Compound	Theory	Result
Cmcm TiSi2(010) on C2/c Nb2O5(111)	r2SCAN+rVV10	minimum distance across the interface d$_{min}$ 1.98 Å; dipole potential step across the interface -1.08 eV
α-MoGe$_2$(101)/pyrochlore Gd$_2$Ti$_2$O$_7$(110) junction	r2SCAN+rVV10	minimum distance across the interface d$_{min}$ 2.00 Å; dipole potential step across the interface 1.10 eV
cubic CoGa(110)/cubic AlAs(110) junction	r2SCAN+rVV10	minimum distance across the interface d$_{min}$ 2.43 Å; dipole potential step across the interface 0.807 eV
hexagonal TiB$_2$(10$\bar{1}$1)/monoclinic BiSe$_2$(100) junction	r2SCAN+rVV10	minimum distance across the interface d$_{min}$ 1.99 Å; dipole potential step across the interface -0.54 eV
hexagonal Hf(10$\bar{1}$0)/monoclinic ZnWO$_4$(010) junction	r2SCAN+rVV10	minimum distance across the interface d$_{min}$ 2.05 Å; dipole potential step across the interface -0.24 eV
trigonal TiSe$_2$(0001)/rhombohedral LaSb$_5$O$_{12}$(10$\bar{1}$1) junction	r2SCAN+rVV10	minimum distance across the interface d$_{min}$ 1.74 Å; dipole potential step across the interface -1.37 eV
B2 TbMg(110)/tetragonal AgGaS$_2$(101) junction	r2SCAN+rVV10	minimum distance across the interface d$_{min}$ 2.55 Å; dipole potential step across the interface -1.00 eV
fcc Pd(111)/hexagonal MoTe$_2$(0001) junction	r2SCAN+rVV10	minimum distance across the interface d$_{min}$ 2.55 Å; dipole potential step across the interface 0.87 eV
delafossite PtCoO$_2$(01$\bar{1}$2)/sulvanite-type Cu$_3$TaTe$_4$(110) junction	r2SCAN+rVV10	minimum distance across the interface d$_{min}$ 1.97 Å; dipole potential step across the interface 1.03 eV
pyrite-type PdAs$_2$(111)/rhombohedral Al$_2$O$_3$(0001) junction	r2SCAN+rVV10	minimum distance across the interface d$_{min}$ 2.02 Å; dipole potential step across the interface 0.30 eV
F-43m CdSe(100) on F-43m GaSb(100), fit 2	r2SCAN+rVV10	closest atomic contact across the interface 2.56 Å
Pnma Ni2Si(100) on R-3m Ba2PCl(10-14)	r2SCAN+rVV10	minimum distance across the interface d$_{min}$ 2.16 Å; dipole potential step across the interface 2.22 eV
trigonal Ni$_2$In$_3$(10$\bar{1}$0)/apatite Ca$_5$P$_3$O$_{12}$F(11$\bar{2}$0) junction	r2SCAN+rVV10	minimum distance across the interface d$_{min}$ 2.03 Å; dipole potential step across the interface 1.41 eV
rhombohedral Ni$_3$Se$_2$(11$\bar{2}$0)/tetragonal LiOH(001) junction	r2SCAN+rVV10	minimum distance across the interface d$_{min}$ 2.02 Å; dipole potential step across the interface 2.72 eV
hexagonal Co(10$\bar{1}$1)/orthorhombic AlGaN$_2$(010) [wurtzite (10-10)] junction	r2SCAN+rVV10	minimum distance across the interface d$_{min}$ 2.09 Å; dipole potential step across the interface 0.169 eV
hexagonal Hf$_2$S(0001)/cubic Dy$_2$O$_3$(110) junction	r2SCAN+rVV10	minimum distance across the interface d$_{min}$ 2.03 Å; dipole potential step across the interface 3.12 eV
cubic FeCo(110)/orthorhombic BaH$_2$(100) junction	r2SCAN+rVV10	minimum distance across the interface d$_{min}$ 1.68 Å; dipole potential step across the interface 2.21 eV
Cmcm Fe3Al2Si4(010) on R-3m Sb2Te3(0001)	r2SCAN+rVV10	minimum distance across the interface d$_{min}$ 2.41 Å; dipole potential step across the interface -0.43 eV
fcc Pd(110)/tetragonal ThOS(001) junction, fit 2	r2SCAN+rVV10	minimum distance across the interface d$_{min}$ 2.48 Å; dipole potential step across the interface -0.0726 eV
tetragonal CuAl$_2$(110)/tetragonal FeF$_2$(101) junction	r2SCAN+rVV10	minimum distance across the interface d$_{min}$ 1.85 Å; dipole potential step across the interface 0.23 eV
cubic TaC(100)/rhombohedral CdCN$_2$(11$\bar{2}$0) junction	r2SCAN+rVV10	minimum distance across the interface d$_{min}$ 2.32 Å; dipole potential step across the interface 0.27 eV
fcc Al(100)/orthorhombic AlInN$_2$(010) [wurtzite (10-10)] junction	r2SCAN+rVV10	minimum distance across the interface d$_{min}$ 1.89 Å; dipole potential step across the interface 0.483 eV
trigonal GeO$_2$(01$\bar{1}$1)/monoclinic HgCdO$_2$(11$\bar{1}$) junction, fit 2	r2SCAN+rVV10	minimum distance across the interface d$_{min}$ 1.74 Å
hexagonal NiSb(0001)/cuprite Cu$_2$O(111) junction	r2SCAN+rVV10	minimum distance across the interface d$_{min}$ 1.89 Å; dipole potential step across the interface -0.199 eV